DFT results

At the r2SCAN level, Mn₂BiSb [No. 59] shows a magnetization μ_0M (r2SCAN) of 0.98 T, an anisotropy field μ0H_A (self-consistent r2SCAN) of 6.0 T, an upper bound on (BH)_max from self-consistent r2SCAN of 190 kJ/m³ and a magnetic hardness parameter κ (self-consistent r2SCAN) of 1.75.